| crystal | symmetry | theory | result |
|---|---|---|---|
| Cu2MnCr3S8 | Pmna | r²SCAN | field gradient Vzz (Cu) 0.86 ×10²¹ V/m²; field gradient's asymmetry (Cu) 0.30; quadrupole coupling size (Cu) 4.59 MHz; highest NQR line (Cu) 2.33 MHz; field gradient Vzz (Mn) -0.55 ×10²¹ V/m²; field gradient's asymmetry (Mn) 0.37 |
| triclinic C₂₂H₂₄N₂O₆ | #2 | r2SCAN+rVV10 | field gradient Vzz (N) -6.83 ×10²¹ V/m²; field gradient's asymmetry (N) 0.05; quadrupole coupling size (N) 3.38 MHz; highest NQR line (N) 2.58 MHz |
| orthorhombic Ba₄SrPd₂ | #46 | r²SCAN | field gradient Vzz (Sr) 3.94 ×10²¹ V/m²; field gradient's asymmetry (Sr) 0.10; quadrupole coupling size (Sr) 29.0 MHz; highest NQR line (Sr) 4.83 MHz |
| trigonal CrSeS | #164 | r2SCAN+rVV10 | field gradient Vzz (Cr) -4.39 ×10²¹ V/m²; field gradient's asymmetry (Cr) 0.78; quadrupole coupling size (Cr) 15.9 MHz; highest NQR line (Cr) 8.72 MHz; field gradient Vzz (Se) -13.6 ×10²¹ V/m²; field gradient's asymmetry (Se) 0.14 |
| monoclinic C₁₄H₁₀Br₂Cu₂N₄ | #14 | r2SCAN+rVV10 | field gradient Vzz (Cu) 4.49 ×10²¹ V/m²; field gradient's asymmetry (Cu) 0.76; quadrupole coupling size (Cu) 23.9 MHz; highest NQR line (Cu) 13.1 MHz; field gradient Vzz (Br) -12.1 ×10²¹ V/m²; field gradient's asymmetry (Br) 0.46 |
| orthorhombic La₆SnP₄ | #63 | r2SCAN+rVV10 | field gradient Vzz (Sn) -2.12 ×10²¹ V/m²; field gradient's asymmetry (Sn) 0.99 |
| KGdMgSe3 | Cmcm | r2SCAN+rVV10 | field gradient Vzz (K) -0.117 ×10²¹ V/m²; field gradient's asymmetry (K) 0.98; quadrupole coupling size (K) 0.171 MHz; highest NQR line (K) 0.098 MHz; field gradient Vzz (Gd) 10.1 ×10²¹ V/m²; field gradient's asymmetry (Gd) 0.36 |
| trigonal ZnCrPuO₆ | #163 | r2SCAN+U | field gradient Vzz (Zn) 0.074 ×10²¹ V/m²; field gradient's asymmetry (Zn) 0.00; quadrupole coupling size (Zn) 0.218 MHz; highest NQR line (Zn) 0.065 MHz; field gradient Vzz (Cr) -0.052 ×10²¹ V/m²; field gradient's asymmetry (Cr) 0.00 |
| hexagonal CaCuAg | #187 | r²SCAN | field gradient Vzz (Ca) -0.80 ×10²¹ V/m²; field gradient's asymmetry (Ca) 0.00; quadrupole coupling size (Ca) 0.785 MHz; highest NQR line (Ca) 0.168 MHz; field gradient Vzz (Cu) 3.81 ×10²¹ V/m²; field gradient's asymmetry (Cu) 0.00 |
| NiRhGe | Pnma | r²SCAN | field gradient Vzz (Ni) 1.12 ×10²¹ V/m²; field gradient's asymmetry (Ni) 0.81; quadrupole coupling size (Ni) 4.40 MHz; highest NQR line (Ni) 2.43 MHz; field gradient Vzz (Rh) -3.29 ×10²¹ V/m²; field gradient's asymmetry (Rh) 0.45 |
| Cs2TiP2 | Ibam | r2SCAN+rVV10 | field gradient Vzz (Cs) -6.28 ×10²¹ V/m²; field gradient's asymmetry (Cs) 0.37; quadrupole coupling size (Cs) 0.521 MHz; highest NQR line (Cs) 0.110 MHz; field gradient Vzz (Ti) -5.23 ×10²¹ V/m²; field gradient's asymmetry (Ti) 0.02 |
| defect chalcopyrite ZnGa₂Se₄ | #82 | r²SCAN | field gradient Vzz (Zn) 0.53 ×10²¹ V/m²; field gradient's asymmetry (Zn) 0.00; quadrupole coupling size (Zn) 1.57 MHz; highest NQR line (Zn) 0.470 MHz; field gradient Vzz (Se) -20.2 ×10²¹ V/m²; field gradient's asymmetry (Se) 0.53 |
| orthorhombic La₅NiGe₂ | #55 | r²SCAN | field gradient Vzz (Ni) 3.51 ×10²¹ V/m²; field gradient's asymmetry (Ni) 0.92; quadrupole coupling size (Ni) 13.7 MHz; highest NQR line (Ni) 7.77 MHz; field gradient Vzz (Ge) -3.91 ×10²¹ V/m²; field gradient's asymmetry (Ge) 0.71 |
| monoclinic Sr₃Y₂UP₆ | #12 | r2SCAN+rVV10 | field gradient Vzz (Y) 1.43 ×10²¹ V/m²; field gradient's asymmetry (Y) 0.04; field gradient Vzz (U) 4.19 ×10²¹ V/m²; field gradient's asymmetry (U) 0.30 |
| triclinic C₁₆H₁₁MnMoO₉S₂ | #2 | r2SCAN+rVV10 | field gradient Vzz (Mn) -2.75 ×10²¹ V/m²; field gradient's asymmetry (Mn) 0.97; quadrupole coupling size (Mn) 22.0 MHz; highest NQR line (Mn) 5.84 MHz; field gradient Vzz (Mo) 7.48 ×10²¹ V/m²; field gradient's asymmetry (Mo) 0.51 |
| tetragonal Zr₄GeP | #124 | r²SCAN | field gradient Vzz (Zr) 1.36 ×10²¹ V/m²; field gradient's asymmetry (Zr) 0.97; quadrupole coupling size (Zr) 5.80 MHz; highest NQR line (Zr) 1.54 MHz; field gradient Vzz (Ge) 13.2 ×10²¹ V/m²; field gradient's asymmetry (Ge) 0.00 |
| LaPdIn6 | P4/mmm | r²SCAN | field gradient Vzz (La) 5.86 ×10²¹ V/m²; field gradient's asymmetry (La) 0.00; quadrupole coupling size (La) 29.2 MHz; highest NQR line (La) 6.25 MHz |
| tetragonal NaLiBaGeS₄ | #82 | r²SCAN | field gradient Vzz (Na) 1.69 ×10²¹ V/m²; field gradient's asymmetry (Na) 0.00; quadrupole coupling size (Na) 4.26 MHz; highest NQR line (Na) 2.13 MHz; field gradient Vzz (Li) 0.175 ×10²¹ V/m²; field gradient's asymmetry (Li) 0.00 |
| triclinic Mg₈InGa₂ | #2 | r²SCAN | field gradient Vzz (In) 9.03 ×10²¹ V/m²; field gradient's asymmetry (In) 0.32; quadrupole coupling size (In) 169 MHz; highest NQR line (In) 27.9 MHz; field gradient Vzz (Ga) 2.00 ×10²¹ V/m²; field gradient's asymmetry (Ga) 0.28 |
| tetragonal LaPt₃As | #129 | r²SCAN | field gradient Vzz (La) 0.25 ×10²¹ V/m²; field gradient's asymmetry (La) 0.00; quadrupole coupling size (La) 1.24 MHz; highest NQR line (La) 0.265 MHz; field gradient Vzz (As) 2.27 ×10²¹ V/m²; field gradient's asymmetry (As) 0.00 |
| tetragonal SrRuIrGa₂ | #119 | r²SCAN | field gradient Vzz (Sr) -7.68 ×10²¹ V/m²; field gradient's asymmetry (Sr) 0.00; quadrupole coupling size (Sr) 56.6 MHz; highest NQR line (Sr) 9.44 MHz; field gradient Vzz (Ru) 5.07 ×10²¹ V/m²; field gradient's asymmetry (Ru) 0.00 |
| AuPaCl6 | P-1 | r2SCAN+rVV10 | field gradient Vzz (Pa) 29.9 ×10²¹ V/m²; field gradient's asymmetry (Pa) 0.06 |
| cubic Au₄Al | #198 | r²SCAN | field gradient Vzz (Al) 0.17 ×10²¹ V/m²; field gradient's asymmetry (Al) 0.00; quadrupole coupling size (Al) 0.615 MHz; highest NQR line (Al) 0.185 MHz |
| monoclinic RbTlSiSeS₂ | #12 | r2SCAN+rVV10 | field gradient Vzz (Si) -2.52 ×10²¹ V/m²; field gradient's asymmetry (Si) 0.96; field gradient Vzz (Se) 23.8 ×10²¹ V/m²; field gradient's asymmetry (Se) 0.15 |
| La3Pd2CuAl3 | P-62m | r²SCAN | field gradient Vzz (Al) 0.55 ×10²¹ V/m²; field gradient's asymmetry (Al) 0.27; quadrupole coupling size (Al) 1.95 MHz; highest NQR line (Al) 0.577 MHz |
| cubic Rb₂PuBr₆ | #225 | r2SCAN+U | field gradient Vzz (Rb) 0.32 ×10²¹ V/m²; field gradient's asymmetry (Rb) 0.00; quadrupole coupling size (Rb) 1.03 MHz; highest NQR line (Rb) 0.515 MHz; field gradient Vzz (Br) 8.76 ×10²¹ V/m²; field gradient's asymmetry (Br) 0.10 |
| monoclinic Tl₆Br₃ClF₂ | #12 | r2SCAN+rVV10 | field gradient Vzz (Cl) -2.24 ×10²¹ V/m²; field gradient's asymmetry (Cl) 0.11; quadrupole coupling size (Cl) 4.43 MHz; highest NQR line (Cl) 2.22 MHz; field gradient Vzz (F) 0.45 ×10²¹ V/m²; field gradient's asymmetry (F) 0.58 |
| LaIrCuGe2 | I-4m2 | r²SCAN | field gradient Vzz (La) -3.91 ×10²¹ V/m²; field gradient's asymmetry (La) 0.00; quadrupole coupling size (La) 19.5 MHz; highest NQR line (La) 4.17 MHz; field gradient Vzz (Cu) 2.83 ×10²¹ V/m²; field gradient's asymmetry (Cu) 0.00 |
| Nb2CoPt | P4/mmm | r²SCAN | field gradient Vzz (Nb) 2.24 ×10²¹ V/m²; quadrupole coupling size (Nb) 17.4 MHz; highest NQR line (Nb) 2.83 MHz; field gradient's asymmetry (Co) 0.00 |
| hexagonal Sc₂CAs | #194 | r²SCAN | field gradient Vzz (Sc) 0.02 ×10²¹ V/m²; field gradient Vzz (C) 0.13 ×10²¹ V/m²; field gradient's asymmetry (C) 0.00; field gradient Vzz (As) -21.9 ×10²¹ V/m²; field gradient's asymmetry (As) 0.00; quadrupole coupling size (As) 165 MHz |
| tetragonal MgIrSn | #129 | r²SCAN | field gradient Vzz (Mg) -0.51 ×10²¹ V/m²; field gradient's asymmetry (Mg) 0.00; quadrupole coupling size (Mg) 2.47 MHz; highest NQR line (Mg) 0.742 MHz; field gradient Vzz (Sn) -11.2 ×10²¹ V/m²; field gradient's asymmetry (Sn) 0.00 |
| tetragonal K₃Re₂OBr₁₀ | #97 | r2SCAN+rVV10 | field gradient Vzz (Re) 20.0 ×10²¹ V/m²; field gradient's asymmetry (Re) 0.61; quadrupole coupling size (Re) 940 MHz; highest NQR line (Re) 265 MHz; field gradient Vzz (O) 0.39 ×10²¹ V/m²; field gradient's asymmetry (O) 0.20 |